First-principles data

| formula | symmetry | theory | remark | result |
|---|---|---|---|---|
| CuIrSiS$_4$ | Imma, No. 74 | r2SCAN meta-GGA | - | vibrational free energy at 50 K 51 meV/atom; vibrational free energy at 100 K 49 meV/atom; vibrational free energy at 200 K 38 meV/atom; vibrational free energy at 298 K 19 meV/atom; vibrational free energy at 600 K -80 meV/atom; vibrational free energy at 1000 K -269 meV/atom |
| LaCo$_2$B$_6$ | Immm, No. 71 | r2SCAN meta-GGA | - | second-order elastic constant C$_{44}$ 192 GPa; second-order elastic constant C$_{55}$ 151 GPa; second-order elastic constant C$_{66}$ 172 GPa |
| MnPSiO | Pmc2$_1$, No. 26 | r2SCAN meta-GGA | - | E$_{form}$ -1.04 eV atom⁻¹ |
| Hf$_3$Al electrode on a-HfO$_2$ | - | r2SCAN meta-GGA | a learned potential made the glass; this method failed a lab check: effective work function on HfO₂ | effective gate work function φ$_m$,eff 3.53 eV |